Calculated properties

[r²SCAN+rVV10] half-Heusler HfIrSb (space group F-43m): unit cell volume = 247.9 Å³, number of formula units Z = 4, volume per atom = 20.66 Å³